Computed values

AuIn2 (space group I4/mcm, no. 140)
functional: PET-OMat-S (machine-learned potential)
remark: doubtful: it relaxed to a cell whose proportions differ from the given one's by over 8%
lowest optical phonon at the zone centre (negative if imaginary): 28.34 cm⁻¹

CdGaSbS (space group Pca21, no. 29)
functional: r2SCANh
volume: 27 Å³/atom

chalcopyrite silver aluminum disulfide, S interstitial
functional: r2SCAN with HSE06 band edges
zero phonon line (hole capture at charge -2): 2.33 eV
relaxation energy (hole capture at charge -2): 0.43 eV
emission peak if radiative (hole capture at charge -2): 1.90 eV
emission width at 300 K (hole capture at charge -2): 0.37 eV

fcc palladium hydride (331) surface, terminated by Pd over H
functional: DFT (r2SCAN)
work function: 5.1 eV

Co6Ir (space group R-3m, no. 166)
functional: DFT (r2SCAN)
density: 11.18 g/cm³
cohesive energy: 5.06 eV/atom
states at Fermi level: 0.70 per eV per atom

Rh4AuGa3 (space group P4/mmm, no. 123)
functional: DFT (r2SCAN)
absorption of a small sphere in water (400 to 700 nm): 15 μm²/μm³
absorption of a small sphere in water (700 to 1350 nm): 5.7 μm²/μm³

distorted antiperovskite Ca3AsN
functional: an estimate of the branch point (r2SCAN)
height of the branch point above the valence-band top: 0.70 eV

K6OSe2 (space group P-3m1, no. 164)
functional: MACE-MPA-0 (machine-learned potential)
bulk modulus: 19 GPa

HgCrTeO6 (space group C2/c, no. 15)
functional: r2SCAN shifted to the HSE06 gap
onset of direct absorption at 1 per μm: 2.90 eV
computed onset above band gap: 0.05 eV
onset of direct absorption at 10 per μm: 4.05 eV
direct absorption at 589 nm: 0.00 per μm
efficiency of an ideal solar cell 0.5 μm thick by direct absorption: 4.1 %

Cr2Fe4CoRu (space group P-4m2, no. 115), superlattice with 1/1 periodicity
functional: PET-OMat-S (machine-learned potential)
shear modulus (Hill average): 82.75 GPa
Young's modulus (Hill average): 189.4 GPa
Poisson's ratio (Hill average): 0.144
longitudinal speed of sound in a polycrystal: 4.800 km/s
transverse speed of sound in a polycrystal: 3.094 km/s
elastic Debye temperature: 445.4 K

Zr2N2Se (space group P63/mmc, no. 194)
functional: DFT (r2SCAN)
electron mass (in the ab plane): 0.35 m_e
electron mass (along c): 0.78 m_e

MgGa2SiAs4 (space group Pmn21), (120) surface
functional: r2SCAN+rVV10
surface energy: 0.8 J/m2